Simulation summary

* IrIn₆Bi₂ (Amm2): r2SCAN+rVV10 reflectance at 450 nm 66 %, reflectance at 550 nm 68 %, reflectance at 633 nm 69 %, reflectance at 650 nm 69 %
* MgScIrPt (F-43m): r²SCAN ρ(300 K) 7.0 μΩ-cm
* rubidium iron diphosphate (P2₁/c), (001) slab, top layer half a layer of O, then half a layer of O and Rb, from the bulk band edges: r2SCAN+U surface electron affinity (EA) 4.88 eV
* GdMoO₄Cl (C2/m): r²SCAN c-axis hole effective mass 0.61 mₑ
* SrGa2Se2S2 (Cccm): r2SCAN+rVV10 upper limit of the phonon spectrum 383 cm⁻¹, average phonon frequency 178 cm⁻¹, Debye temperature from the mean lattice vibrational frequency 342 K, widest phononic band gap 19 cm⁻¹, zero-point energy correction 33.2 meV per atom, specific heat at constant volume at 298 K 0.360 J/(g K)
* potassium strontium fluorocarbonate (P-6m2), hole-type charge carriers: HSE06 + SOC 300 K Seebeck coefficient when doped to 1e+18 carriers per cubic centimeter 662 μV/K, 300 K Seebeck coefficient when doped to 1e+19 carriers per cubic centimeter 464 μV/K, 300 K Seebeck coefficient when doped to 1e+20 carriers per cubic centimeter 266 μV/K, 300 K Seebeck coefficient when doped to 1e+21 carriers per cubic centimeter 79 μV/K
* Ca₂GeSi (Amm2): r²SCAN interband ε2 at 3 eV 13, interband ε2 at 5 eV 7.2
* Ga3AlPSb3 (R3m): PBEsol electronic density of states near the Fermi level (within about 0.2 eV) 0.044 states/eV per atom, Hill shear modulus 31.65 GPa, isotropic Young's modulus in the Voigt–Reuss–Hill (VRH) scheme 80.09 GPa, C11 101.6 GPa, C12 36.59 GPa, C13 30.05 GPa